First-principles data

monoclinic RbCrO$_3$Cl(10$\bar{1}$) surface (space group P2$_1$/c), Cl termination above a half layer of O and CrO, from the bulk band edges by DFT-r2SCAN → surface ionization energy 7.93 eV
Sc$_3$RuC$_4$/c-BN(001) interface by r2SCAN with HSE06 band edges (remark: this method failed its lab check) → electron barrier 3.02 eV, hole barrier 2.76 eV
Zr4Ga5Al (space group P4/m) by DFT-r2SCAN → mean Bader basin volume (Zr) 16.0 Å³, mean Bader basin volume (Ga) 20.3 Å³, mean Bader basin volume (Al) 18.4 Å³
AgBi2Te4 (space group Pm) by r2SCAN+rVV10 → energy of formation -0.20 eV/atom
hexagonal SiGe$_5$ (space group P6$_3$mc) by PET-OMAD-S (machine-learned potential) → lowest optical phonon at the zone centre (negative if imaginary) 39.48 cm⁻¹, mean lattice thermal conductivity at 300 K 27.79 W/(m K), lattice thermal conductivity across the c axis at 300 K 30.81 W/(m K), lattice thermal conductivity along the c axis at 300 K 21.77 W/(m K), mean lattice thermal conductivity at 300 K with a single isotope of each element 31.01 W/(m K)
Pm-3m TmMg(110) on Fm-3m HgPo(110) by r2SCAN+rVV10 → work of separation 2.39 J/m², shortest distance across 2.92 Å
hexagonal boron nitride (0001)/cesium auride (110) heterostructure by r2SCAN+rVV10 with HSE06 band edges → valence offset (film less substrate) -3.13 eV, conduction offset (film less substrate) 1.32 eV
tetragonal BeCN$_2$ (space group I$\bar{4}$2d), missing nitrogen atom by r2SCAN with HSE06 band edges (remark: further charges may be stable) → transition level above valence band (+1/0) 4.05 eV, transition level below conduction band (+1/0) 1.75 eV
tetragonal Ba$_3$ZrRuO$_7$(103) surface (space group I4mm), a half layer of O termination above Ba by DFT-r2SCAN → work function 2.59 eV
RuPd2NiGe2 (space group P-4m2) by SevenNet-l3i5 (machine-learned potential) → lowest optical phonon at the zone centre (negative if imaginary) 66.87 cm⁻¹
Bi2Te2O5(TeO3)2 (space group P21/c) by DFT-r2SCAN → density 6.90 g/cm³, energy above competing phases -6 meV/atom, cohesive energy 3.81 eV/atom; vs observed: Bi2Te2O5(TeO3)2 (chekhovichite, P21): density 7.005 g/cm³ (from X-ray cell)
Cu3Au-type PdAu$_3$ by vdW-DF2 → lattice constant a 4.274 Å
monoclinic C$_9$H$_{16}$O$_5$S (space group P2$_1$) by r2SCAN+rVV10 → elastic constant (C11) 21.0 GPa, elastic constant (C12) 8.9 GPa, elastic constant (C13) 10.1 GPa, elastic constant (C22) 22.8 GPa, elastic constant (C23) 11.7 GPa, elastic constant (C33) 33.1 GPa
rhombohedral BaPd$_2$Ag (space group R$\bar{3}$m) by DFT-r2SCAN → nearest neighbours (Pd–Ag) 2.72 Å, nearest neighbours (Ba–Pd) 2.99 Å
Cs2NiF5 (space group P4/mmm) by r2SCAN+U shifted to the HSE06 gap → refractive index at 589 nm (across c) 1.56, refractive index at 589 nm (along c) 1.51
GaNbF6 (space group Fm-3m) by evGW0@PBEsol → calculated band gap 8.29 eV